Calculated properties

SnV2Br6 (C2/m, No. 12) / r2SCAN+U+rVV10 / E_hull: 42 meV per atom / density ρ: 4.49 g/cm3 / SOC-corrected formation energy: -1.035 eV/atom
Ag2TiO3 (C2/c, No. 15) / r²SCAN / total magnetic moment per atom: 0.0 μB per atom